DFT results

formula & symmetry & theory & volume of the unit cell [Å³] & number of formula units Z \\
\hline
W2STe3 & P-3m1, No. 164 & optPBE-vdW & 297.2 & 2 \\